Computed values

| compound | symmetry | functional | C13 [GPa] | C33 [GPa] | C44 [GPa] | Hill-averaged Poisson ratio | longitudinal sound speed in the polycrystalline material [km s⁻¹] | vt (polycrystal) [km s⁻¹] |
|---|---|---|---|---|---|---|---|---|
| MoNb2Ni | P4/mmm, tetragonal | DFT (PBEsol) | 144.5 | 328.4 | 50.01 | 0.366 | 5.679 | 2.608 |